Calculated properties

PbGeTe2 (R3m, rhombohedral), temperature: 600, carriers: holes, doping: 19
functional: AMSET in r²SCAN with spin-orbit coupling
AMSET thermopower at 600 K for 10¹⁹ cm⁻³ hole doping: 400 μV/K